compound	space group	case	method	remark	result
Y₂ScRhGa₃Si₂	Amm2	-	DFT (r2SCAN)	-	ħω_p 2.82 eV; RMS Fermi velocity 4.83 ×10⁵ m/s; bulk resistivity × electron mean free path 31.1 ×10⁻¹⁶ Ω m²; minimum plasma frequency 2.66 eV; maximum plasma frequency 3.09 eV; ρ0λ along the best axis 23.4 ×10⁻¹⁶ Ω m²
LiLa₄CuO₈	Cmmm	n-type conduction	r2SCAN+SOC	The undoped crystal's own electrons and holes change the coefficient by 10 μV/K or more up to 10¹⁸ per cm³ at 900 K, and the second set's often at heavier doping and lower temperature too. Those values hang on the gap, and on giving electrons and holes the same relaxation time. r2SCAN usually makes a gap too narrow. HSE06 gives these bands a gap of 2.64 eV	thermopower at 600 K for a doping level of 1e+18 cm⁻³ -729 uV/K; thermopower at 600 K for a doping level of 1e+19 cm⁻³ -531 uV/K; thermopower at 600 K for a doping level of 1e+20 cm⁻³ -332 uV/K; thermopower at 600 K for a doping level of 1e+21 cm⁻³ -136 uV/K
LaYO₃	R3̄	-	an estimate of Ce³⁺'s light (r2SCAN+U ΔSCF and a learned potential's force constants, scaled to measurement)	-	estimated Eem (Ce³⁺, 5d→4f) 2.37 eV
Rb₃PaS₄	Cmmm	-	r2SCAN+rVV10	-	avg. Bader charge (Rb) 0.80 e; avg. Bader charge (Pa) 2.35 e; avg. Bader charge (S) -1.19 e
CoIn₂PbO₆	R3	-	DFT-PBEsol	-	cell volume per atom 12.5 A^3/atom
rhombohedral BiAlO3	R3c	V substituting for Al, 25% V	DFT (r2SCAN)	-	net magnetic moment of the simulation cell (spin only) 2 μB; maximum local spin moment 1.626 μB
Sr₂Ni₃AgSb₄	P4̄m2	-	DFT (r2SCAN)	-	bulk modulus B 78 GPa
La₆FeGe₂	P6̄2m	-	DFT (r2SCAN)	-	elastic stiffness constant C11 83.2 GPa; elastic stiffness constant C12 34.0 GPa; elastic stiffness constant C13 29.3 GPa; elastic stiffness constant C33 79.9 GPa; elastic stiffness constant C44 30.9 GPa